Cs3Ag2Br7 (I4/mmm, #139) / r²SCAN+rVV10 / real relative permittivity (n² − k²) at 633 nm 0.40 / ε_2 at 633 nm 1.2
CaLaInGa (F-43m, #216) / DFT-r2SCAN / real relative permittivity (n² − k²) at 633 nm -2.1 / ε_2 at 633 nm 31
Ti2Pd5Pt (Pbam) / DFT-r2SCAN / real relative permittivity (n² − k²) at 633 nm 7.2 / ε_2 at 633 nm 55
La3Ir4Zn4 (Immm, #71) / DFT-r2SCAN / real relative permittivity (n² − k²) at 633 nm 0.62 / ε_2 at 633 nm 29